P-3m1 Mg(OH)2(0001) on Im-3m Fe(110); r2SCAN+rVV10 (remark: this method missed its lab check); zero-frequency relative permittivity of the film in the normal direction: 4.08
tetragonal WSi2(101) covered by cubic BaZrO3(100); r2SCAN+rVV10 (remark: it rests on a soft mode; this method missed its lab check); zero-frequency relative permittivity of the film in the normal direction: 48.4